{"formula": "orthorhombic Y2ZnS4", "sg": "Pnma", "case": "Zr_Y, 4a position with (x, y, z) = (0, 0, 0)", "xc": "DD-RSH-CAM", "transition level above valence band (+1/0) [eV]": 2.80, "transition level below conduction band (+1/0) [eV]": 1.17, "transition level above valence band (0/-1) [eV]": 3.69, "transition level below conduction band (0/-1) [eV]": 0.28}
{"formula": "cubic PtIn6Ge2O9", "sg": "Fm-3m", "case": "O_i", "xc": "r²SCAN with HSE06 band edges", "transition level above valence band (0/-1) [eV]": 1.59, "transition level below conduction band (0/-1) [eV]": 0.96}
{"formula": "monoclinic Ti2Rh2SbAs", "sg": "Pm", "case": "C_As, 1a position with (x, y, z) = (0.25, 0, 0.24)", "xc": "HSE", "transition level above valence band (+1/0) [eV]": 0.17, "transition level below conduction band (+1/0) [eV]": 1.32, "transition level above valence band (0/-1) [eV]": 0.23, "transition level below conduction band (0/-1) [eV]": 1.26}
{"formula": "monoclinic Ta2O3(TeO3)2", "sg": "P21/c", "case": "Sb_Te, 4e site (0.13, 0.64, 0.82)", "xc": "r²SCAN with HSE06 band edges", "transition level above valence band (0/-1) [eV]": 1.35, "transition level below conduction band (0/-1) [eV]": 3.33}